Computed values

ZrSiSb2 (Pm) by DFT (r2SCAN) → total DOS at the Fermi energy calculated with SOC 0.04 per eV per atom
C5H9NO6S (P-1) by r2SCAN+rVV10 → size of the S NMR quadrupolar coupling C_Q 41.8 MHz, S NQR frequency ν_NQR (highest line) 22.4 MHz